Compound & Space group & Case & Theory & Remark & Result \\
\hline
Mg$_6$HfV$_2$O$_{10}$ & P2$_1$/m & temperature: 300 & r2SCAN & without scattering by spins & highest principal lattice thermal conductivity (LTC) at room temperature from an r2SCAN phonon BTE calculation 15.44 W/mK; direction-averaged phonon thermal conductivity of the isotopically pure crystal at room temperature from the Boltzmann transport equation with r2SCAN 10.64 W/mK; lattice thermal conductivity along the a axis at room temperature from the Boltzmann transport equation with r2SCAN 10.90 W/mK; κ$_{lat}$,b (300 K, BTE, r2SCAN) 15.44 W/mK; phonon thermal conductivity along the c axis at room temperature from r2SCAN Boltzmann transport calculations 3.69 W/mK \\
ScWMoO6 & P-31c & at 300 K & r2SCAN+U & - & 3rd-order/2nd-order force ratio in percent for thermal displacements with classical statistics 14; percentage contribution of four-phonon processes to the scattering of heat-carrying phonons 3; percentage contribution of tunneling to thermal conductivity 4 \\
Y$_5$Pt$_4$ & C2/m & - & MACE-MPA-0 (machine-learned potential) & without LO-TO splitting & highest Γ-point phonon frequency 156 cm-1 \\
BeZnTe2 & Pmn21 & - & PBEsol & - & lowest zone-centre optic mode frequency (negative when imaginary) 51.89 cm-1; mean electronic dielectric constant ε$_∞$ 8.262; static refractive index n(0) averaged over directions 2.874 \\